Calculated properties

When Mg2Cd in Cmcm is calculated with PBEsol with the coupling to phonons, the electronic specific heat coefficient γ is 2.83 mJ/(mol K²).
When Ti2Nb2Hg in I4/mmm is calculated with PBEsol with the coupling to phonons, the electronic specific heat coefficient γ is 16.85 mJ/(mol K²).
We ran PBEsol with the coupling to phonons on BaSr2Ca in Fm-3m and found that its electronic specific heat coefficient γ is 7.37 mJ/(mol K²).
When Pt4Ag4Hg in I4/mmm is calculated with PBEsol with the coupling to phonons, the electronic specific heat coefficient γ is 9.85 mJ/(mol K²).
We ran PBEsol with the coupling to phonons on Ru2Pd2Be3 in I4/mmm and found that its electronic specific heat coefficient γ is 12.28 mJ/(mol K²).
We ran PBEsol with the coupling to phonons on BaPtAg3 in I4mm and found that its electronic specific heat coefficient γ is 5.39 mJ/(mol K²).
When rock-salt InSe in Fm-3m is calculated with PBEsol with the coupling to phonons, the electronic specific heat coefficient γ is 4.69 mJ/(mol K²).
We ran PBEsol with the coupling to phonons on AcAu in Cmcm and found that its electronic specific heat coefficient γ is 3.75 mJ/(mol K²).